DFT results

According to rev-vdW-DF2, SnPtS2Te2 (#10) has a minimum distance from Pt to its nearest neighbors of 2.414 Å and a longest Pt bond length in the first coordination shell of 2.713 Å.